First-principles data

compound; symmetry; case; theory; remark; result; experimental value
CoMn3Hf2; R-3m; -; r²SCAN; -; magnetic moment per atom 1.33 μB per atom; -
CrZn15; P-6m2; -; r²SCAN; -; magnetic moment per atom 0.00 μB per atom; -
GaCu3Ni2; Cmcm; -; r²SCAN; -; "mean atoms-in-molecules (AIM) basin volume for Ni 11.6 Å3; mean atoms-in-molecules (AIM) basin volume for Cu 11.2 Å3; mean atoms-in-molecules (AIM) basin volume for Ga 11.8 Å3"; -
LiRuIn2; Fm-3m; -; r²SCAN; -; "avg. on-site spring constant k of Li 47 N/m; avg. on-site spring constant k of Ru 104 N/m; avg. on-site spring constant k of In 108 N/m"; -
C14H19IN2; P-1; -; r²SCAN+rVV10; -; "average net Bader charge per C atom 0.16 e; average net Bader charge per H atom 0.06 e; average net Bader charge per N atom -1.32 e; average net Bader charge per I atom -0.73 e"; -
Cu3NaF6; Cmmm; -; r²SCAN+U; -; magnetic moment per atom 0.20 μB per atom; -
Ca2Mg3Zn; R-3m; neutral Zn-on-Mg antisite, 24-atom cell, from the pure elements; PBEsol; -; formation energy -0.12 eV; -
Sr4As2O; I4/mmm; N_O defect, in the growth limit that most favours this defect; r²SCAN+rVV10 with HSE06 band edges; further charges may be stable; "formation energy at the VBM for charge state 0 0.77 eV; formation energy at the VBM for charge state -1 1.21 eV"; -
Pt3TiTeSe7; Cm; -0.8% biaxial strain in the (001) plane; BEEF-vdW; doubtful: it relaxed to a cell whose proportions differ from the given one's by over 8%; "DOS within ~0.4 eV of EF 0.179 states/eV per atom; strain energy per atom 0.576 meV/atom; mean in-plane stress (negative in compression) -0.392 GPa"; -
spinel ZnCr2S4; Fd-3m; -; B3LYP; -; theoretical minimum direct energy gap 2.17 eV; -
LuNbO4; C2/m; (001) surface, 6.7 Å film; PBEsol; -; surface IP 7.24 eV; -
MgAg3Zn8; P3m1; -; r²SCAN; -; bulk modulus K 94 GPa; -
MgY4Te5; I4/m; -; r²SCAN+rVV10; -; D(EF) with spin-orbit interaction 0.49 per eV per atom; -
PdCdK2O4; P2/m; -; r²SCAN; -; theoretical energy band gap 0.40 eV; -
Ga8Ir3Er3; Immm; -; r²SCAN; -; "color coordinate L* 76; a* coordinate in CIELAB color space -1; b* coordinate in CIELAB colour space 2; C*ab 3"; -
2H-zinc selenide; -; -3% [11-20] uniaxial strain; HSE06; -; electron effective mass 0.13 m₀; unstrained ZnSe (zincblende): electron mass = 0.17 m_e (density-of-states)